Simulation summary

LaTa3O9 (space group P2_1/m) by r2SCAN -> unit cell volume (26 atoms) 342.4 Å³, volume per atom 13.17 Å³
Cs6OTe2 (space group P-3m1) by r²SCAN+D3(BJ)-ATM -> unit cell volume 378.1 Å³, number of formula units Z 1
Ge2TeSe (space group Pmc2_1) by rev-vdW-DF2 -> unit cell volume 208.6 Å³, number of formula units Z 2
In2NP (space group Pmc2_1) by PBE -> unit cell volume (Z = 2) 166.1 Å³
In2ZnZrN4 (space group Pm) by r2SCAN -> unit cell volume (Z = 1) 117.4 Å³
NaMgAlO3 (space group C2/c) by r2SCAN -> unit cell volume (Z = 4) 271.7 Å³, volume per atom 11.32 Å³
CuAu-ordered Ga0.5Al0.5N by PET-MAD-S 1.6 (machine-learned potential) -> unit cell volume 43.62 Å³, number of atoms in the cell 4
B1 YN by r2SCAN -> unit cell volume 117.0 Å³, number of formula units Z 4, volume per atom 14.63 Å³
Ga4As2PBi (space group P-42m) by r2SCAN -> unit cell volume 193.1 Å³, number of formula units Z 1
WC-type NbN (space group P-6m2) by LAK -> unit cell volume 22.30 Å³, number of atoms in the cell 2
ZnSnP2 (space group Aem2) by LDA -> unit cell volume (Z = 8) 698.4 Å³, volume per atom 21.83 Å³
alpha-quartz SiO2 (space group P3221) by vdW-DF -> unit cell volume 113.5 Å³, number of atoms in the cell 9
Ga2TeSe (space group P6_3mc) by HSE06+D3 -> unit cell volume 210.1 Å³, number of formula units Z 2
GaAlAs2 (space group Ima2) by PBEsol -> unit cell volume 736.0 Å³, number of formula units Z 8
BaMgF4 (space group P4/mmm) by PBE -> unit cell volume (6 atoms) 90.01 Å³
KCrH3 (space group Pm-3m) by PBEsol -> unit cell volume 56.86 Å³, number of formula units Z 1
laihunite (Fe3Si2O8) by r²SCAN+U -> unit cell volume 286.3 Å³, number of formula units Z 2, volume per atom 11.01 Å³
TmRuZn (space group Pnma) by r2SCAN -> unit cell volume 214.0 Å³, number of formula units Z 4
MnSn(PO4)2 (space group P21/m) by r²SCAN+U -> unit cell volume (Z = 2) 296.6 Å³
ordered SnSe0.25S1.75 (space group P3m1) by PET-OMAD-S+D3(BJ) (machine-learned potential) -> unit cell volume 256.3 Å³, number of atoms in the cell 12
MgCd3Zr4Bi4 (space group Amm2) by PET-OMat-S (machine-learned potential) -> unit cell volume 616.3 Å³, number of formula units Z 2
Ti8Al2CN3O2 (space group Cm) by MACE-MPA-0 (machine-learned potential) -> unit cell volume (Z = 2) 366.9 Å³, volume per atom 11.47 Å³
La2B4O9 (space group P-1) by HSE06 -> unit cell volume (30 atoms) 309.0 Å³, volume per atom 10.30 Å³
TaPtSe4 (space group C2/m) by PBE+D3(BJ) -> unit cell volume 260.2 Å³, number of atoms in the cell 12, volume per atom 21.68 Å³